Y$_{8}$AsP$_{3}$Se$_{4}$ (space group R$\bar{3}$m, rhombohedral) | r²SCAN | centre of gravity of the occupied P 3p states with respect to the Fermi energy -3.43 eV | 4p-projected electron count per Se site in the occupied bands 4.7 | centre of gravity of the occupied Se 4p states with respect to the Fermi energy -4.72 eV
Er(OH)3 (space group P63/m), (10-10) surface, ending in O over 2 H, from the bulk band edges | HSE (remark: 4f levels left out) | surface ionization potential (IP) 6.58 eV
MgZrGa (space group I4/mmm, tetragonal) | r²SCAN | ρλ figure of merit along the worst transport axis 49.1 ×10⁻¹⁶ Ω m²
Nb$_{2}$Ru$_{3}$Pt$_{3}$ (space group Pmmm, orthorhombic) | r²SCAN | Bader partial charge averaged over Nb sites 1.54 e | Bader partial charge averaged over Ru sites -0.21 e | Bader partial charge averaged over Pt sites -0.82 e